Simulation summary

Mg11Ni4In9 [Cmmm] by r2SCAN → Ni 3d PDOS at E_F (states/eV/Ni atom) 0.48, In 5s PDOS at E_F (states/eV/In atom) 0.094, In 5p PDOS at E_F (states/eV/In atom) 0.51
TaV₂Sb [P4₂/mmc] by r2SCAN → Ta 5d PDOS at E_F (states/eV/Ta atom) 0.28, V 3d PDOS at E_F (states/eV/V atom) 0.50, Sb 5s PDOS at E_F (states/eV/Sb atom) 0.002, Sb 5p PDOS at E_F (states/eV/Sb atom) 0.028
Y2Ir2Si2C [C2/m] by r2SCAN → Y 4d PDOS at E_F (states/eV/Y atom) 0.55, Ir 5d PDOS at E_F (states/eV/Ir atom) 0.44, Si 3p PDOS at E_F (states/eV/Si atom) 0.21, C 2p PDOS at E_F (states/eV/C atom) 0.21
Y₂NiP₂ [P6₃/mmc] by r2SCAN → Y 4d PDOS at E_F (states/eV/Y atom) 0.43, Ni 3d PDOS at E_F (states/eV/Ni atom) 0.35, P 3p PDOS at E_F (states/eV/P atom) 0.091